Na3Sc2TiTe6 (C2/m, no. 12)
functional: r²SCAN+rVV10
normalized first moment of the occupied Te 5p projected density of states about the VBM: -2.55 eV

GaSb2Te2Cl4 (P-1, no. 2)
functional: r²SCAN+rVV10
normalized first moment of the occupied Sb 5p projected density of states about the VBM: -3.25 eV
Te 5s PDOS per atom integrated over occupied states: 1.9
normalized first moment of the occupied Te 5s projected density of states about the VBM: -11.12 eV
Te 5p PDOS per atom integrated over occupied states: 4.1
normalized first moment of the occupied Te 5p projected density of states about the VBM: -2.69 eV
Cl 3p PDOS per atom integrated over occupied states: 5.4